MgAg2Se4 (space group I41/a) / PET-OMAD-S (machine-learned potential) / cell volume V (Z = 4): 616.9 Å³
Al3Lu9SO2 (space group P-3m1) / HSE06 / volume of the unit cell (Z = 1): 317.4 Å³ / volume per atom: 21.16 Å³
Al3In2As2P3 (space group Cm) / MACE-MPA-0 (machine-learned potential) / cell volume V: 476.7 Å³ / number of atoms in the cell: 20
SnCu3La2 (space group Fmmm) / r2SCAN / unit cell volume (48 atoms): 1118 Å³
Sn2TiZrSe2 (space group P4mm) / PBEsol / cell volume V: 122.9 Å³ / number of atoms in the cell: 6
LaKSiS4 (space group P2_1) / r2SCAN / conventional cell volume (14 atoms): 368.1 Å³
Ga3BiS6 (space group R3) / r2SCAN / unit cell volume (hexagonal axes): 757.8 Å³ / number of formula units Z: 3 / volume per atom: 25.26 Å³
AgPd7Al8 (space group Cm) / PBEsol / volume of the conventional unit cell: 489.8 Å³ / number of formula units Z: 2
rock-salt HfC (space group Fm-3m) / PBEsol / unit-cell volume (Z = 4): 98.16 Å³
GdK2RbF6 (space group C2/m) / r2SCAN / conventional cell volume: 409.6 Å³ / number of atoms in the cell: 20
PtVSSe3 (space group P3m1) / PBE+D3(BJ) / unit cell volume: 115.5 Å³ / number of atoms in the cell: 6 / volume per atom: 19.25 Å³
ZrCa6O8 (space group Fm-3m) / PET-OMat-S (machine-learned potential) / unit cell volume: 891.3 Å³ / number of atoms in the cell: 60
TlBi2O4Cl (space group P4/mmm) / HSE06 / volume of the conventional unit cell (8 atoms): 133.8 Å³
Al2ScFeN4 (space group Pc) / r2SCAN / unit cell volume (16 atoms): 185.0 Å³
Al4GaSc3N8 (space group Cm) / MACE-MPA-0+D3(BJ) (machine-learned potential) / cell volume V: 379.3 Å³ / number of formula units Z: 2
Pd5ScY4 (space group P4/mmm) / r2SCAN / conventional cell volume (Z = 1): 206.9 Å³
ZnCuNb (space group P-6m2) / HSE06 / unit-cell volume: 43.75 Å³ / number of formula units Z: 1
Pt3CaBaO8 (space group R3m) / LDA / cell volume V (hexagonal axes): 543.8 Å³ / number of atoms in the cell: 39
AlPd2 (space group I4/mmm) / HSE06 / unit cell volume: 86.08 Å³ / number of atoms in the cell: 6
HfW2NbC4 (space group Pmm2) / MACE-MPA-0 (machine-learned potential) / unit cell volume: 89.35 Å³ / number of atoms in the cell: 8
Rb2Cu3O4 (space group R-3m) / r2SCAN+U+rVV10 / unit cell volume (hexagonal axes, 27 atoms): 437.9 Å³
RhYMg (space group P-62m) / PET-OMAD-S (machine-learned potential) / unit cell volume: 179.9 Å³ / number of formula units Z: 3
rock-salt LaSb (space group Fm-3m) / r2SCAN / unit cell volume: 282.7 Å³ / number of atoms in the cell: 8
Be2TaC2 (space group P-3m1) / r2SCAN / conventional cell volume: 42.75 Å³ / number of atoms in the cell: 5